AuCu2GeTe4 in Aem2
functional: HSE06 hybrid DFT
remark: doubtful: it includes the strain energy of another functional's geometry
configurational energy (I-42m ordering taken as zero): 2.718 meV per atom